DFT results

Task: estimate the DFT (r2SCAN) result for orthorhombic SnV3 (Cmcm).
Answer: stiffness matrix element C11 203 GPa, stiffness matrix element C12 94.5 GPa, stiffness matrix element C13 104 GPa, stiffness matrix element C22 170 GPa, stiffness matrix element C23 29.9 GPa and stiffness matrix element C33 249 GPa

Q: What does DFT (r2SCAN) give for trigonal CoCuGe2Hf2 (P3m1)?
A: The stiffness matrix element C11 is 285 GPa, the stiffness matrix element C12 is 120 GPa, the stiffness matrix element C13 is 91.3 GPa, the stiffness matrix element C33 is 233 GPa, the stiffness matrix element C44 is 104 GPa and the stiffness matrix element C14 is 5.0 GPa.

Q: What does DFT (r2SCAN) give for Ca2Ir5Si4 (Fmmm)?
A: The stiffness matrix element C11 is 335 GPa, the stiffness matrix element C12 is 64.0 GPa, the stiffness matrix element C13 is 130 GPa, the stiffness matrix element C22 is 219 GPa and the stiffness matrix element C23 is 115 GPa.

Q: What does r2SCAN+rVV10 give for orthorhombic BaBiPd2 (Pmmn)?
A: The stiffness matrix element C44 is 7.3 GPa, the stiffness matrix element C55 is 12.5 GPa and the stiffness matrix element C66 is 17.1 GPa.

Q: What does DFT (r2SCAN) give for tetragonal Cu5GeP (P4/mmm)?
A: The stiffness matrix element C11 is 217 GPa, the stiffness matrix element C12 is 73.6 GPa, the stiffness matrix element C13 is 117 GPa, the stiffness matrix element C33 is 179 GPa, the stiffness matrix element C44 is 71.7 GPa and the stiffness matrix element C66 is 32.2 GPa.

Q: What does DFT (r2SCAN) give for 15R-ZnS (R3m)?
A: The stiffness matrix element C11 is 129 GPa, the stiffness matrix element C12 is 59.1 GPa, the stiffness matrix element C13 is 45.2 GPa, the stiffness matrix element C33 is 151 GPa, the stiffness matrix element C44 is 29.8 GPa and the stiffness matrix element C14 is 2.5 GPa.

Q: What does DFT (r2SCAN) give for orthorhombic BeCdO2 (Pna2_1)?
A: The stiffness matrix element C11 is 202 GPa, the stiffness matrix element C12 is 129 GPa, the stiffness matrix element C13 is 87.5 GPa, the stiffness matrix element C22 is 243 GPa, the stiffness matrix element C23 is 131 GPa and the stiffness matrix element C33 is 279 GPa.

Task: estimate the DFT (r2SCAN) result for cubic SiV6W (Pm-3).
Answer: stiffness matrix element C11 317 GPa, stiffness matrix element C12 156 GPa and stiffness matrix element C44 86.1 GPa

Task: estimate the DFT (r2SCAN) result for trigonal AgB2F8Li (P-3m1).
Answer: stiffness matrix element C11 74.6 GPa, stiffness matrix element C12 39.0 GPa, stiffness matrix element C13 24.4 GPa, stiffness matrix element C33 46.8 GPa, stiffness matrix element C44 15.5 GPa and stiffness matrix element C14 -2.7 GPa

Q: What does r2SCAN+U give for triclinic F3O3V2 (P1)?
A: The stiffness matrix element C11 is 87.3 GPa, the stiffness matrix element C12 is -33.8 GPa, the stiffness matrix element C13 is 20.1 GPa, the stiffness matrix element C22 is 83.6 GPa, the stiffness matrix element C23 is 30.7 GPa and the stiffness matrix element C33 is 138 GPa.

Task: estimate the DFT (r2SCAN) result for monoclinic VSb2 (vanadium diantimonide) (C2/m).
Answer: stiffness matrix element C46 7.2 GPa

Task: estimate the r2SCAN+rVV10 result for monoclinic TaSe3 (tantalum triselenide) (P2_1/m).
Answer: stiffness matrix element C44 22.8 GPa, stiffness matrix element C55 9.1 GPa, stiffness matrix element C66 39.6 GPa, stiffness matrix element C15 -1.4 GPa, stiffness matrix element C25 -0.4 GPa and stiffness matrix element C35 0.5 GPa

Task: estimate the r2SCAN+rVV10 result for C14H10BrNO2 (Cc).
Answer: stiffness matrix element C11 20.5 GPa, stiffness matrix element C12 9.2 GPa, stiffness matrix element C13 10.2 GPa, stiffness matrix element C22 15.6 GPa, stiffness matrix element C23 8.8 GPa and stiffness matrix element C33 17.2 GPa

Q: What does DFT (r2SCAN) give for monoclinic FNbO3Zn (C2/m)?
A: The stiffness matrix element C11 is 170 GPa, the stiffness matrix element C12 is 97.3 GPa, the stiffness matrix element C13 is 104 GPa, the stiffness matrix element C22 is 217 GPa, the stiffness matrix element C23 is 103 GPa and the stiffness matrix element C33 is 264 GPa.

Task: estimate the r2SCAN+rVV10 result for triclinic C26H30Cl2F2N4O2Pd (P-1).
Answer: stiffness matrix element C45 3.5 GPa, stiffness matrix element C46 -1.1 GPa and stiffness matrix element C56 -0.7 GPa

Q: What does DFT (r2SCAN) give for orthorhombic Cu2Zn (Cmcm)?
A: The stiffness matrix element C11 is 218 GPa, the stiffness matrix element C12 is 133 GPa, the stiffness matrix element C13 is 85.6 GPa, the stiffness matrix element C22 is 218 GPa, the stiffness matrix element C23 is 82.4 GPa and the stiffness matrix element C33 is 258 GPa.